Compound  Symmetry  Method  Result
monoclinic C<sub>12</sub>H<sub>10</sub>B<sub>2</sub>N<sub>2</sub>O<sub>2</sub>  No. 14  r²SCAN+rVV10  electron mass (along b) 1.5 m_e; electron mass (at 6° from the normal to the bc plane) 10 m_e; electron mass (at 6° from c) 15 m_e
hexagonal NaS7SiSm3  #173  r²SCAN  electron mass (in the ab plane) 1.4 m_e; electron mass (along c) 0.59 m_e
KZnCrTe3  P21/m  r²SCAN+rVV10  electron mass (at 14° from [101]) 0.38 m_e; electron mass (along b) 0.50 m_e; electron mass (at 7° from [10−1]) 1.4 m_e
trigonal AuBr<sub>8</sub>Ga<sub>2</sub>Rb  No. 147  r²SCAN+rVV10  electron mass (in the ab plane) 0.36 m_e; electron mass (along c) 0.33 m_e
NaAg2InBr6  R3  r²SCAN+rVV10  electron mass (in the ab plane) 0.35 m_e; electron mass (along c) 0.38 m_e
ScZr3F15  R-3c  r²SCAN  electron mass (in the ab plane) 17 m_e; electron mass (along c) 3.7 m_e
Li7SbO6  R3  r²SCAN  electron mass (in the ab plane) 0.72 m_e; electron mass (along c) 0.62 m_e
CaPb2PuO6  P21/c  r²SCAN  electron mass (at 4° from a) 5.1 m_e; electron mass (at 4° from the normal to the ab plane) 15 m_e; electron mass (along b) 29 m_e